Calculated properties

Compound & Symmetry & Theory & Result \\
\hline
tetragonal Ba$_2$TiSnO$_6$ & P4/mmm & PBE & unit-cell volume 138.3 Å³; number of formula units Z 1 \\
orthorhombic CN5Ta7W & Amm2, #38 & PBE & cell volume V 333.8 Å³; number of atoms in the cell 28 \\
tetragonal Nb$_6$TaZn & I4/mmm & r²SCAN+SOC & unit cell volume (Z = 2) 282.7 Å³ \\
orthorhombic Ag$_2$BiSbO$_2$S$_2$ & Imma & rev-vdW-DF2 & cell volume V (32 atoms) 555.8 Å³ \\
orthorhombic ordered Ge$_{0.25}$Si$_{0.75}$O$_2$ & Cmmm & PBE & volume of the conventional unit cell (24 atoms) 202.8 Å³; volume per atom 8.449 Å³ \\
monoclinic Y$_6$SiC$_2$I$_6$ & C2/m & r²SCAN+D3(BJ) & cell volume V (30 atoms) 862.0 Å³ \\
Sr2PdAu3Bi4 & P-4m2 & r²SCAN+rVV10 & unit-cell volume (10 atoms) 270.9 Å³ \\
orthorhombic NaLiAl$_2$O$_4$ & C222$_1$ & MACE-MPA-0 (machine-learned potential) & cell volume (32 atoms) 385.6 Å³; volume per atom 12.05 Å³ \\